crystal; symmetry; case; theory; remark; result
TiTaN3; Pnma; -; DFT-HSE06; -; calculated smallest direct gap 1.70 eV
CsNbS2; No. 194; -; r²SCAN+rVV10; -; "crystal density 5.41 g/cc; energy relative to competing phases 99 meV atom⁻¹; cohesive energy per atom 4.76 eV per atom"
Rb2Fe2OCl6; R-3m; -; r²SCAN+U; -; calculated smallest direct gap 3.02 eV
ordered In0.5Ga0.5Sb(11-20) surface; No. 156; d_slab = 6.8 Å; r²SCAN+D4; doubtful: it includes the strain energy of another functional's geometry; specific surface energy 0.5 J m-2
CdSb2O6; P-31m; -; DFT-PBEsol; -; me* 0.23 mₑ
AuLuSe2; No. 12; -; r²SCAN+rVV10; -; magnetic moment 0.0 μB/atom
Hg3La; No. 194; -; DFT-PBE; -; cell volume per atom 27 Å³/atom
InO8Sb2Y; No. 13; -; an optimally tuned hybrid (PBE-based, with a spin-orbit correction); -; calculated lowest direct band gap minus fundamental band gap from the optimally tuned hybrid 0.05 eV